We ran r²SCAN on orthorhombic P₄Pd₄Sc₃ (space group Immm, #71) and found that its spectral reflectance R(λ) at 450 nm is 45 %, its spectral reflectance R(λ) at 550 nm is 46 %, its spectral reflectance R(λ) at 633 nm is 47 % and its spectral reflectance R(λ) at 650 nm is 46 %.

We ran r²SCAN on cubic IrMgNiTi (space group F4̄3m, #216) and found that its spectral reflectance R(λ) at 450 nm is 48 %, its spectral reflectance R(λ) at 550 nm is 46 %, its spectral reflectance R(λ) at 633 nm is 50 % and its spectral reflectance R(λ) at 650 nm is 50 %.

When orthorhombic Au₂BiGa (space group Pmmn, #59) is calculated with r²SCAN, the spectral reflectance R(λ) at 450 nm is 70 %, the spectral reflectance R(λ) at 550 nm is 76 %, the spectral reflectance R(λ) at 633 nm is 78 % and the spectral reflectance R(λ) at 650 nm is 78 %.

We ran r²SCAN on tetragonal Mg₄Zn₅ (space group I4/mmm, #139) and found that its spectral reflectance R(λ) at 450 nm is 86 %, its spectral reflectance R(λ) at 550 nm is 86 %, its spectral reflectance R(λ) at 633 nm is 85 % and its spectral reflectance R(λ) at 650 nm is 84 %.

When monoclinic AgBi₂O₈Te (space group C2/m, #12) is calculated with r²SCAN, the spectral reflectance R(λ) at 450 nm is 15 %, the spectral reflectance R(λ) at 550 nm is 18 %, the spectral reflectance R(λ) at 633 nm is 17 % and the spectral reflectance R(λ) at 650 nm is 18 %.

When tetragonal Ca₂Ge₄MgPt₃ (space group P4̄m2, #115) is calculated with r²SCAN, the spectral reflectance R(λ) at 450 nm is 35 %, the spectral reflectance R(λ) at 550 nm is 53 %, the spectral reflectance R(λ) at 633 nm is 61 % and the spectral reflectance R(λ) at 650 nm is 63 %.

We ran r²SCAN on orthorhombic AlCu₃Sr₄ (space group Pmm2, #25) and found that its spectral reflectance R(λ) at 450 nm is 49 %, its spectral reflectance R(λ) at 550 nm is 62 %, its spectral reflectance R(λ) at 633 nm is 61 % and its spectral reflectance R(λ) at 650 nm is 61 %.

We ran r²SCAN on orthorhombic Mg₃Pd₃Zn₂ (space group Immm, #71) and found that its spectral reflectance R(λ) at 450 nm is 57 %, its spectral reflectance R(λ) at 550 nm is 69 %, its spectral reflectance R(λ) at 633 nm is 77 % and its spectral reflectance R(λ) at 650 nm is 78 %.

We ran r²SCAN on tetragonal CrRuV₂ (space group P4/mmm, #123) and found that its spectral reflectance R(λ) at 450 nm is 62 %, its spectral reflectance R(λ) at 550 nm is 61 %, its spectral reflectance R(λ) at 633 nm is 59 % and its spectral reflectance R(λ) at 650 nm is 58 %.

When tetragonal GaLa₂P₃Rh₄ (space group P4̄m2, #115) is calculated with r²SCAN, the spectral reflectance R(λ) at 450 nm is 43 %, the spectral reflectance R(λ) at 550 nm is 41 %, the spectral reflectance R(λ) at 633 nm is 50 % and the spectral reflectance R(λ) at 650 nm is 50 %.

We ran r²SCAN on orthorhombic CuIr₂Mg₃ (space group Cmmm, #65) and found that its spectral reflectance R(λ) at 450 nm is 57 %, its spectral reflectance R(λ) at 550 nm is 59 %, its spectral reflectance R(λ) at 633 nm is 64 % and its spectral reflectance R(λ) at 650 nm is 65 %.

We ran r²SCAN on orthorhombic Ag₃In₂MgY₃ (space group Amm2, #38) and found that its spectral reflectance R(λ) at 450 nm is 50 %, its spectral reflectance R(λ) at 550 nm is 53 %, its spectral reflectance R(λ) at 633 nm is 58 % and its spectral reflectance R(λ) at 650 nm is 58 %.